Calculated properties

RPBE against the same mixture predicts that orthorhombic As3 Cr5 in #62 (compare: mixture) has an energy above the competing-phase mixture (RPBE) of 129 meV/atom.
RPBE against the same mixture predicts that tetragonal Ag2 Ba1 C4 N4 in #139 (compare: mixture) has an energy above the competing-phase mixture (RPBE) of 236 meV/atom.
RPBE against the same mixture predicts that hexagonal B2 La1 Rh3 in #191 (compare: mixture) has an energy above the competing-phase mixture (RPBE) of 21 meV/atom.
RPBE against the same mixture predicts that hexagonal Fe1 Ni1 Si1 in #194 (compare: mixture) has an energy above the competing-phase mixture (RPBE) of 55 meV/atom.
RPBE against the same mixture predicts that orthorhombic B1 C1 Lu1 Re2 in #63 (compare: mixture) has an energy above the competing-phase mixture (RPBE) of 4 meV/atom.
RPBE against the same mixture gives tetragonal C2 N1 V4 in #91 (compare: mixture) an energy above the competing-phase mixture (RPBE) of 31 meV/atom.
RPBE against the same mixture predicts that Zr8P7 in Fm-3m (compare: mixture) has an energy above the competing-phase mixture (RPBE) of 84 meV/atom.
RPBE against the same mixture gives tetragonal O4 Rb1 Sc1 Si1 in #82 (compare: mixture) an energy above the competing-phase mixture (RPBE) of -81 meV/atom.
RPBE against the same mixture predicts that rhombohedral Ag4 As2 Sr1 in #166 (compare: mixture) has an energy above the competing-phase mixture (RPBE) of 21 meV/atom.